ZnCdTeSe (P4/mmm) | r2SCAN | conventional cell volume: 94.16 Å³ | number of formula units Z: 1
Br₆Cs₂GeHg (P4/mmm, tetragonal) | PBE | conventional cell volume (Z = 2): 726.7 Å³
AgAl₄Au₄Sr₂Zn (C2/m, monoclinic) | r2SCAN | conventional cell volume (24 atoms): 503.3 Å³
B₂InS₆Sc (R3̄, rhombohedral) | r2SCAN | conventional cell volume (hexagonal axes, Z = 3): 582.9 Å³
MoNbRuTi (F4̄3m, cubic) | HSE06 | conventional cell volume: 245.6 Å³ | number of formula units Z: 4 | volume per atom: 15.35 Å³
TiSiO4 (Cmmm) | vdW-DF-cx | conventional cell volume (12 atoms): 110.7 Å³
FLi₃Te (Pm3̄m, cubic) | r2SCAN | conventional cell volume (Z = 1): 73.95 Å³
Al₃GaIn₄S₂Se₆ (P3m1, trigonal) | PBE+D3(BJ) | conventional cell volume: 413.9 Å³ | number of formula units Z: 1
WZ AsIn | TPSS | conventional cell volume: 116.8 Å³ | number of atoms in the cell: 4 | volume per atom: 29.21 Å³
AgPN2 (I-42d) | r2SCAN+D3(BJ)-ATM | conventional cell volume (Z = 4): 175.1 Å³ | volume per atom: 10.94 Å³
Al₂GaO₆Y (R3, rhombohedral) | MACE-MPA-0+D3(BJ) (machine-learned potential) | conventional cell volume (hexagonal axes, Z = 3): 303.3 Å³
MgO₄Se₃Y₄ (R3̄m, rhombohedral) | r2SCAN | conventional cell volume (hexagonal axes): 641.2 Å³ | number of atoms in the cell: 36
Ba₂NbO₆Rh (Cmcm, orthorhombic) | r2SCAN | conventional cell volume (40 atoms): 534.4 Å³
rock-salt MgO | vdW-DF-cx | conventional cell volume (8 atoms): 77.33 Å³
AuLa₂LiO₂Se₂ (P4̄m2, tetragonal) | HSE06 | conventional cell volume (8 atoms): 154.1 Å³
Co₆Fe₅Ga (Cmmm, orthorhombic) | HSEsol | conventional cell volume: 272.2 Å³ | number of atoms in the cell: 24